First-principles data

Rb4NiF6 in R-3c; HSE06; theoretical minimum vertical gap between the valence and conduction bands: 6.08 eV
vertical PtTeS/HfS₂ heterostructure of monolayers; r²SCAN+rVV10 with HSE06 band edges; band offset CBM(PtTeS) − CBM(HfS₂): -0.388 eV
ZrPtGa in P-62m, neutral Ga vacancy, Ga-rich; r²SCAN (remark: Another defect let the crystal relax to a form that is 8 meV per atom lower, so the crystal may be unstable, though in a metal so small a gain may come from the sampling of k-points); energy of formation with atoms fixed at their unrelaxed positions: 2.71 eV; change in net magnetic moment: 0.0 μB
Rh(111)/HfS₂ monolayer contact; r²SCAN+rVV10 (remark: the sheet didn't stay whole); work per unit area to rigidly separate the interface: 2.236 J m-2; vertical separation dz at the interface: 2.027 Å; WF of the contact: 5.239 eV; vacuum level shift on adding the 2D layer: 0.051 eV
Ti₂Ir₃In₂ in R3̄m; PBEsol with spin–orbit coupling; a-axis resistivity at room temperature: 26 μΩ·cm; electrical resistivity along the c axis at room temperature: 20 μΩ·cm
olivine-type Ca₂GeS₄, (121) surface; r²SCAN; surface energy γ: 0.6 J m-2
zinc-blende CdTe in F4̄3m, (Ag(Cd) + As(Te)) complex; HSE06 (remark: the host may rearrange around Ag_Cd–As_Te(0); a lower state of Ag_Cd–As_Te(+1) may be missing); metastable (+/0) CTL above the VBM: 0.18 eV; metastable (+/0) CTL below the CBM: 1.34 eV
YHBr₂ in P6₃/mmc, -2.4% (0001) biaxial strain; B3PW91; theoretical minimum vertical band gap: 5.200 eV
junction between Ge₀.₈₇₅Si₀.₁₂₅ and Ga₀.₅₆₂₅Al₀.₄₃₇₅As, coherently strained to (110)-oriented GaAs; HSE06 with spin–orbit coupling (remark: this method failed a lab check: barrier for electrons); band offset CBM(Al₀.₄₃₇₅Ga₀.₅₆₂₅As) − CBM(Si₀.₁₂₅Ge₀.₈₇₅): 0.360 eV
Ca₂Rh₃PtSb₄ in P4̄m2; r²SCAN; formation enthalpy: -0.7 eV/atom
Rh₂Ga₅ in C2/c; r²SCAN; theoretical energy gap: 0.0 eV
half-Heusler TmPtSb; optB86b-vdW (remark: 4f moments left out); net magnetization: 0.0 μ_B/atom